BaLaAuTe2Se (Cmcm), electrons; r²SCAN + spin-orbit coupling (remark: The undoped crystal's own electrons and holes change the coefficient by 10 μV/K or more up to 10¹⁸ per cm³ at 900 K, and the second set's often at heavier doping and lower temperature too. Those values hang on the gap, and on giving electrons and holes the same relaxation time. r2SCAN usually makes a gap too narrow. HSE06 gives these bands a gap of 1.31 eV); Seebeck coefficient (1e+18 cm⁻³ doping, 600 K): -571 uV/K; Seebeck coefficient (1e+19 cm⁻³ doping, 600 K): -374 uV/K; Seebeck coefficient (1e+20 cm⁻³ doping, 600 K): -190 uV/K; Seebeck coefficient (1e+21 cm⁻³ doping, 600 K): -65 uV/K
face-centered cubic Al(110)/cubic Lu2Ti2O7(110) stack; r²SCAN+rVV10; smallest cross-interface atomic separation: 1.79 Å; interfacial dipole energy: 1.01 eV
Zr6RuIn (R-3); r2SCAN; magnitude of the Ru quadrupole coupling constant: 8.04 MHz; highest NQR transition frequency for Ru: 2.41 MHz; electric field gradient (EFG) V_zz at indium nuclei: -0.60 ×10²¹ V/m²; η of the EFG at In: 0.00; magnitude of the In quadrupole coupling constant: 11.2 MHz; highest NQR transition frequency for In: 1.87 MHz
Cs2RbTiF6 (P-1); HSE06; calculated minimum direct band gap: 3.30 eV
HfZn3 (Pm-3m); MACE-MPA-0 (machine-learned potential); shear modulus (VRH average): 62.48 GPa; E_VRH: 161.3 GPa; elastic stiffness coefficient c11: 181.2 GPa; elastic stiffness coefficient c12: 102.1 GPa; elastic stiffness coefficient c44: 84.94 GPa; Poisson's ratio (Hill): 0.291
MgFeNi2C (P4/mmm); MACE-MPA-0 (machine-learned potential); shear modulus (VRH average): 71.99 GPa; E_VRH: 185.9 GPa; elastic stiffness coefficient c11: 280.4 GPa; elastic stiffness coefficient c12: 76.43 GPa; elastic stiffness coefficient c13: 88.47 GPa; elastic stiffness coefficient c33: 270.6 GPa
SrMgRh2Ge2 (P4mm), Ga substituting for Ge (site 1 of 2), 1 in 8; HSE06 (remark: doubtful: it includes the strain energy of another functional's geometry); energy of substitution: -0.01 eV
C12H22Si2 (P2_1/c); r²SCAN+rVV10; electron mass 7° off the ab-plane normal: 6.9 m₀; m_e*[010]: 8.3 m₀; electron effective mass m_e* at 7° from a: 24 m₀
Rb2La2PaS6 (C2/m); r²SCAN+rVV10 shifted to the HSE06 gap; calculated absorption onset energy minus bandgap: 0.02 eV; direct absorption onset at α = 10 μm⁻¹: 2.16 eV; α_dir(589 nm): 4.1 per μm; η_max of an ideal 0.5 μm thick solar cell (direct transitions only): 17.4 %
Na3OsO4(OH)2 (P21/m); r2SCAN; calculated band gap: 0.92 eV
La3Ni (Pnma); rVV10; cell volume per atom: 30.9 Å^3/atom
In8SnBi2 (Immm); r2SCAN; average volume of indium atoms by Bader partitioning: 27.3 Å3; average volume of tin atoms by Bader partitioning: 27.7 Å3; average volume of bismuth atoms by Bader partitioning: 34.7 Å3